HSE06 hybrid DFT run on InGa3Te4 (Pm) finished: calculated smallest valence-to-conduction band separation at the same k-point = 1.55 eV, calculated Eg (with SOC) = 1.47 eV
r2SCAN meta-GGA run on cubic Cu4 La1 Pd1 (F-43m) finished: elastic modulus c11 = 168 GPa, elastic modulus c12 = 89.1 GPa, elastic modulus c44 = 39.1 GPa
HSE06 hybrid DFT run on beta-Ga2O3 (C2/m), Ca–Sn defect pair (Ca_{Ga}–Sn_{Ga}) finished: E_bind (Fermi level at the host's own trapped hole's level, positive = bound) = -0.05 eV, E_bind (EF = Ev + Eg/2, positive = bound) = 0.46 eV, E_bind (n-type limit, EF = Ec, positive = bound) = 0.46 eV, E_bind (neutral pair from neutral constituents, positive = bound) = 3.88 eV
r2SCAN meta-GGA run on La2CuO4 (Cmce) finished: largest local spin moment inside an integration sphere = 0.50 μ_B, splitting between spin-up and spin-down bands averaged over the top 1 eV of filled states = 0.009 eV, mean spin-splitting energy over the first 1 eV of the unoccupied bands = 0.004 eV, energy change from the most favourable altermagnetic order to the most favourable competing order = 0.0 meV per magnetic atom [experimental value: ordered moment 0.5 μB (for Cu, neutron diffraction)]
r2SCAN meta-GGA run on monoclinic Al1 Ba2 Pt2 (C2/c) finished: density of electronic states at εF = 0.25 per eV per atom
r²SCAN with HSE06 band edges run on cubic Ba1 La2 O4 (Fd-3m), O interstitial, growth conditions giving the lowest defect formation energy finished: formation energy E_f of the defect with charge +2 for a Fermi level at the top of the valence band = 0.59 eV, formation energy E_f of the defect with charge +1 for a Fermi level at the top of the valence band = 0.37 eV, formation energy E_f of the defect with charge 0 for a Fermi level at the top of the valence band = 1.00 eV, formation energy E_f of the defect with charge -1 for a Fermi level at the top of the valence band = 3.56 eV, formation energy E_f of the defect with charge -2 for a Fermi level at the top of the valence band = 5.60 eV
r²SCAN+rVV10 run on SrCaSn2Te4 (P2/m) finished: incompressibility = 42 GPa
SevenNet-0 (machine-learned potential) run on cubic Co1 Pt3 (Pm-3m) finished: lowest zone-center optical phonon frequency (negative if imaginary) = 68.68 cm⁻¹
r2SCAN meta-GGA run on tetragonal Ag2 Ca5 Ge1 (I4/mcm) finished: interband ε2 at 3 eV = 6.1, interband ε2 at 5 eV = 3.4
r²SCAN+rVV10 with HSE06 band edges run on W(110)/HfO2(100) (polar orthorhombic hafnia structure) interface finished: n-type SBH = 1.87 eV
r²SCAN+rVV10 run on Fm-3m CoSi2(111) on Fm-3m NiSi2(111) finished: W_sep = 3.47 J/m^2, minimum atom–atom distance between film and substrate = 2.23 Å, V_CPD = 0.541 eV
r2SCAN meta-GGA run on Sr4InAl (P-1) finished: mean atoms-in-molecules (AIM) basin volume for Sr = 28.6 Å³, mean atoms-in-molecules (AIM) basin volume for In = 80.9 Å³, mean atoms-in-molecules (AIM) basin volume for Al = 54.6 Å³